Simulation summary

Formula  Space group  Theory  Remark  Result  expt.
Ba2TiVO6  I4/mmm  r2SCAN+U  -  ΔE_hull 46 meV/atom; crystallographic density Dx 6.18 g cm⁻³  -
Sr5Mg3  P4/mmm  DFT (r2SCAN)  -  ΔE_hull 31 meV/atom; cohesive energy per atom 1.79 eV per atom; crystallographic density Dx 2.54 g cm⁻³  -
NpHIBr  R3m  r2SCAN+rVV10  -  ΔE_hull 0.0 meV/atom; cohesive energy per atom 3.93 eV per atom; crystallographic density Dx 7.10 g cm⁻³; formation energy with SOC -1.326 eV per atom  -
In4Ba5Te4S7  Imm2  r2SCAN+rVV10  -  ΔE_hull 1 meV/atom; cohesive energy per atom 4.23 eV per atom; crystallographic density Dx 4.94 g cm⁻³; formation energy with SOC -1.567 eV per atom  -
ScSeO4  Pc  DFT (r2SCAN)  -  ΔE_hull 109 meV/atom; cohesive energy per atom 4.96 eV per atom; crystallographic density Dx 3.69 g cm⁻³  -
Fe4NiZnO8  R3m  r2SCAN+U  -  ΔE_hull 8 meV/atom; crystallographic density Dx 5.32 g cm⁻³  Zn0.5Ni0.5Fe2O4 (alloy, spinel, Fd-3m): density = 5.35 g/cm³ (ceramic, 298 K, X-ray density, X-ray diffraction)
Pr3NbO7  Cmcm  DFT (r2SCAN)  4f levels left out  ΔE_hull 0.0 meV/atom; crystallographic density Dx 6.47 g cm⁻³  -
PdCuRb2F6  I4/mmm  r2SCAN+U  -  ΔE_hull 13 meV/atom; crystallographic density Dx 5.07 g cm⁻³  -
PbZnMnF6  P-31c  r2SCAN+U  -  ΔE_hull 22 meV/atom; crystallographic density Dx 5.45 g cm⁻³; formation energy with SOC -2.648 eV per atom  -
W2CuLuO8  P2/c  DFT (r2SCAN)  -  ΔE_hull 5 meV/atom; cohesive energy per atom 6.36 eV per atom; crystallographic density Dx 8.51 g cm⁻³; formation energy with SOC -2.439 eV per atom  -
CrKF4  Cmcm  r2SCAN+U  -  ΔE_hull 0.0 meV/atom; crystallographic density Dx 3.11 g cm⁻³  -
PaCrSe4  C2/c  DFT (r2SCAN)  -  ΔE_hull 44 meV/atom; cohesive energy per atom 4.51 eV per atom; crystallographic density Dx 7.07 g cm⁻³; formation energy with SOC -1.187 eV per atom  -
ordered In0.5Al0.5Sb  I-42d  r2SCAN+rVV10  -  ΔE_hull 0.0 meV/atom; cohesive energy per atom 3.22 eV per atom; crystallographic density Dx 5.05 g cm⁻³; formation energy with SOC -0.221 eV per atom  -
Rb2NaAuF6  I4/m  DFT (r2SCAN)  -  ΔE_hull 16 meV/atom; cohesive energy per atom 3.45 eV per atom; crystallographic density Dx 5.00 g cm⁻³; formation energy with SOC -2.333 eV per atom  -
HfTiS6  Pm  r2SCAN+rVV10  -  ΔE_hull 11 meV/atom; cohesive energy per atom 5.02 eV per atom; crystallographic density Dx 4.45 g cm⁻³; formation energy with SOC -1.265 eV per atom  -
SnPbCa2Te4  P4/mmm  r2SCAN+rVV10  -  ΔE_hull 9 meV/atom; cohesive energy per atom 3.77 eV per atom; crystallographic density Dx 5.83 g cm⁻³; formation energy with SOC -1.116 eV per atom  -
C7H10N6O8  C2/c  r2SCAN+rVV10  -  ΔE_hull 73 meV/atom; cohesive energy per atom 4.86 eV per atom; crystallographic density Dx 1.88 g cm⁻³  -
Sr2H3I  P-3m1  DFT (r2SCAN)  -  ΔE_hull 2 meV/atom; cohesive energy per atom 2.99 eV per atom; crystallographic density Dx 4.25 g cm⁻³; formation energy with SOC -1.009 eV per atom  -
TaBrCl4  P-1  r2SCAN+rVV10  -  ΔE_hull 2 meV/atom; cohesive energy per atom 4.04 eV per atom; crystallographic density Dx 4.11 g cm⁻³; formation energy with SOC -1.529 eV per atom  -
NpRb4I7  C2/m  r2SCAN+U  -  ΔE_hull 61 meV/atom; crystallographic density Dx 3.59 g cm⁻³  -
BaN3Cl  P21/m  DFT (r2SCAN)  -  ΔE_hull 20 meV/atom; cohesive energy per atom 4.62 eV per atom; crystallographic density Dx 3.67 g cm⁻³  -
CoLiCs2O4  Fddd  r2SCAN+U  -  ΔE_hull 85 meV/atom; crystallographic density Dx 4.18 g cm⁻³  -
Rb3La3PuO8  R-3m  DFT (r2SCAN)  -  ΔE_hull 24 meV/atom; cohesive energy per atom 5.62 eV per atom; crystallographic density Dx 5.62 g cm⁻³; formation energy with SOC -2.959 eV per atom  -
C12H8CaN2O6  P21/c  r2SCAN+rVV10  -  ΔE_hull 327 meV/atom; cohesive energy per atom 5.32 eV per atom; crystallographic density Dx 1.86 g cm⁻³  -
Cr2InNa3O6  C2/m  r2SCAN+U  -  ΔE_hull 32 meV/atom; crystallographic density Dx 4.85 g cm⁻³  -
NaOsAsO6  C2  DFT (r2SCAN)  -  ΔE_hull 50 meV/atom; cohesive energy per atom 4.56 eV per atom; crystallographic density Dx 5.72 g cm⁻³; formation energy with SOC -1.330 eV per atom  -
Al2Ca3Sb4  Pnnm  r2SCAN+rVV10  -  ΔE_hull 4 meV/atom; cohesive energy per atom 3.65 eV per atom; crystallographic density Dx 4.22 g cm⁻³; formation energy with SOC -0.841 eV per atom  -
K2AgCuF6  Fm-3m  DFT (r2SCAN)  -  ΔE_hull 0.0 meV/atom; cohesive energy per atom 3.62 eV per atom; crystallographic density Dx 4.12 g cm⁻³  -
C13H10Br2N2  C2/c  r2SCAN+rVV10  -  ΔE_hull 376 meV/atom; cohesive energy per atom 4.96 eV per atom; crystallographic density Dx 1.98 g cm⁻³  -
AlInZnF6  Imma  DFT (r2SCAN)  -  ΔE_hull 15 meV/atom; cohesive energy per atom 4.40 eV per atom; crystallographic density Dx 4.21 g cm⁻³  -
La2CuTiO6  P21/c  DFT (r2SCAN)  -  ΔE_hull 29 meV/atom; cohesive energy per atom 6.42 eV per atom; crystallographic density Dx 6.54 g cm⁻³  -
La2Bi7O14  P1  DFT (r2SCAN)  -  ΔE_hull 66 meV/atom; cohesive energy per atom 4.52 eV per atom; crystallographic density Dx 7.90 g cm⁻³; formation energy with SOC -1.630 eV per atom  -